{"compound": "Li32Ta31VO64 (lithium tantalum vanadium oxide)", "space_group": "P-6m2, no. 187", "method": "r2SCAN", "net magnetic moment per f.u. [Bohr magnetons]": 0.00}
{"compound": "LiZnVF6 (lithium zinc vanadium fluoride)", "space_group": "P321, no. 150", "method": "r2SCAN+U", "net magnetic moment per f.u. [Bohr magnetons]": 2.00}
{"compound": "TaTiVWS8", "space_group": "P2/m, no. 10", "method": "rev-vdW-DF2", "remark": "another spin order may be lower", "net magnetic moment per f.u. [Bohr magnetons]": 1.13}
{"compound": "TlNdTe4 (thallium neodymium telluride)", "space_group": "P4/nbm, no. 125", "method": "HSE06+D3", "remark": "4f moments left out", "net magnetic moment per f.u. [Bohr magnetons]": 0.00}
{"compound": "tellurium dioxide", "space_group": "P3221, no. 154", "method": "r2SCAN", "net magnetic moment per f.u. [Bohr magnetons]": 0.00}
{"compound": "Th-Os compound Th2Os", "space_group": "P-3m1, no. 164", "method": "r2SCAN+rVV10", "net magnetic moment per f.u. [Bohr magnetons]": 0.00}
{"compound": "AsP3", "space_group": "P21/m, no. 11", "method": "r2SCAN+rVV10", "net magnetic moment per f.u. [Bohr magnetons]": 0.00}
{"compound": "Cu2CdSnTe2S2", "space_group": "C2, no. 5", "method": "r2SCAN+rVV10", "net magnetic moment per f.u. [Bohr magnetons]": 0.00}
{"compound": "ZrMn4Pt15", "space_group": "P4/mmm", "method": "r2SCAN", "net magnetic moment per f.u. [Bohr magnetons]": 18.6}
{"compound": "Ta2VO6 (tantalum vanadium oxide)", "space_group": "I41/amd, no. 141", "method": "HSE06", "remark": "the magnetic order is undecided", "net magnetic moment per f.u. [Bohr magnetons]": 2.81}
{"compound": "Sm-Ni-In compound Sm11Ni4In9", "space_group": "Cmmm, no. 65", "method": "r2SCAN", "remark": "4f moments left out", "net magnetic moment per f.u. [Bohr magnetons]": 0.00}
{"compound": "CaEu4C3P2", "space_group": "Pnma", "method": "r2SCAN", "net magnetic moment per f.u. [Bohr magnetons]": 28.0}
{"compound": "α-cobalt(II) iodide", "method": "HSE06", "remark": "not the ground state", "net magnetic moment per f.u. [Bohr magnetons]": 3.0}
{"compound": "CrPTe3", "space_group": "C2/m, no. 12", "method": "HSE06", "remark": "other calculations of this phase find no net moment", "net magnetic moment per f.u. [Bohr magnetons]": 2.89}
{"compound": "Hf6IrMo11O48 (hafnium iridium molybdenum oxide)", "space_group": "Cm, no. 8", "method": "r2SCAN+rVV10", "remark": "the magnetic order is undecided", "net magnetic moment per f.u. [Bohr magnetons]": 1.00}
{"compound": "Sr2MnIr4Ge3 (strontium manganese iridium germanide)", "space_group": "P-4m2, no. 115", "method": "r2SCAN", "net magnetic moment per f.u. [Bohr magnetons]": 0.00}